First-principles data

Within r2SCAN meta-GGA, Sn4Au2Rh (C2/m) is found to have an ε2 at 3 eV excluding the intraband (Drude) term of 14 and an ε2 at 5 eV excluding the intraband (Drude) term of 5.0.

Within r2SCAN meta-GGA, InZn4Pt3Sr2 (P-4m2) is found to have an ε2 at 3 eV excluding the intraband (Drude) term of 9.2 and an ε2 at 5 eV excluding the intraband (Drude) term of 4.5.